DFT results

## TbNi2As2 (I4/mmm)
r²SCAN results
unit-cell volume: 158.8 Å³
number of formula units Z: 2

## As4In5Sb (R3m, no. 160)
r²SCAN results
unit-cell volume (hexagonal axes): 894.6 Å³
number of atoms in the cell: 30

## AlGaN2 (R-3m, no. 166)
PET-OMAD-S (machine-learned potential) results
unit-cell volume (hexagonal axes): 106.2 Å³
number of atoms in the cell: 12
volume per atom: 8.853 Å³

## CuAl2Se3I (Cm)
GGA-PBEsol results
unit-cell volume: 345.4 Å³
number of atoms in the cell: 14

## Zn3Al2O6 (R3m)
GGA-PBEsol results
unit-cell volume (hexagonal axes, 33 atoms): 346.9 Å³

## CoAsS (Pca21)
PET-OMat-S+D3(BJ) (machine-learned potential) results
unit-cell volume: 167.7 Å³
number of atoms in the cell: 12

## Ge2Ga2S5 (P-3m1)
DFT-LDA results
unit-cell volume: 163.5 Å³
number of formula units Z: 1
volume per atom: 18.16 Å³

## NaTiSe4 (P21/c)
r²SCAN results
unit-cell volume (Z = 8): 1193 Å³

## O31SeSi8Zn16 (P1, no. 1)
r2SCANh results
unit-cell volume (Z = 1): 645.7 Å³

## klockmannite CuSe
PET-OMATPES (a learned potential that was trained on r2SCAN), at its own relaxed structure and not DFT's results
unit-cell volume (12 atoms): 237.8 Å³

## Bi4MgZn3Zr4 (I4mm, no. 107)
GGA-PBEsol results
unit-cell volume: 540.5 Å³
number of atoms in the cell: 24
volume per atom: 22.52 Å³

## Ag2Bi2SSe3 (Imm2, no. 44)
PET-MAD-S 1.6 (machine-learned potential) results
unit-cell volume: 390.7 Å³
number of formula units Z: 2

## CrCu9Sc2 (P4/mmm, no. 123)
PET-OMat-S (machine-learned potential) results
unit-cell volume: 167.1 Å³
number of atoms in the cell: 12
volume per atom: 13.93 Å³

## Al6CoSr (P4/mmm, no. 123)
HSE results
unit-cell volume (Z = 1): 150.4 Å³

## L10 FePd (P4/mmm, no. 123)
MEAM (force field) results
unit-cell volume: 27.30 Å³
number of formula units Z: 1

## L12 Pt3Ti (Pm-3m, no. 221)
TPSS results
unit-cell volume (Z = 1): 60.52 Å³
volume per atom: 15.13 Å³

## H6K3Sc (C2/m, no. 12)
r2SCAN+rVV10 results
unit-cell volume (20 atoms): 353.7 Å³

## MoP (I41md, no. 109)
SOGGA11 results
unit-cell volume (8 atoms): 116.9 Å³
volume per atom: 14.61 Å³

## CaIr2PSi (I4mm, no. 107)
PET-OMat-S (machine-learned potential) results
unit-cell volume (10 atoms): 164.1 Å³

## CaGaSnH (P3m1)
DFT-LDA results
unit-cell volume (4 atoms): 75.13 Å³

## Be2Si2C3 (P42/nmc)
r²SCAN results
unit-cell volume (14 atoms): 123.3 Å³

## Ta4RuRh3Ga2Al2 (Imm2)
HISS results
unit-cell volume: 358.1 Å³
number of atoms in the cell: 24
volume per atom: 14.92 Å³

## NaAgClI (P4/mmm)
r2SCAN+D3(BJ) results
unit-cell volume (Z = 1): 103.5 Å³

## Ba8CuZnGa2N8 (C2/m)
optB86b-vdW results
unit-cell volume: 879.2 Å³
number of atoms in the cell: 40

## B2Rh5Sc2U (P4/mbm, no. 127)
r²SCAN results
unit-cell volume (Z = 2): 291.0 Å³
volume per atom: 14.55 Å³

## LuMgNO (P4/mmm, no. 123)
PET-OMAD-S (machine-learned potential) results
unit-cell volume: 46.31 Å³
number of atoms in the cell: 4

## Ge5Se12Sn (C2, no. 5)
r²SCAN results
unit-cell volume: 1119 Å³
number of atoms in the cell: 36

## Pd2Ge (P4/nmm)
GGA-PBEsol results
unit-cell volume: 90.94 Å³
number of atoms in the cell: 6

## CoInZn2 (Pnma, no. 62)
r²SCAN results
unit-cell volume: 731.5 Å³
number of formula units Z: 12
volume per atom: 15.24 Å³

## Au2PtY (P4/mmm, no. 123)
r²SCAN results
unit-cell volume (4 atoms): 75.99 Å³

## CaNRh (P42/mmc, no. 131)
HSE results
unit-cell volume (6 atoms): 97.73 Å³

## Si7Sn3 (Imm2, no. 44)
GGA-PBEsol results
unit-cell volume: 476.4 Å³
number of formula units Z: 2